HgZnSe2 (No. 160) by DFT (PBE) => atomic volume 27.0 Å^3/atom
Rb3CoO3 (No. 14) by PBE+U => maximum local spin moment 2.920 Bohr magnetons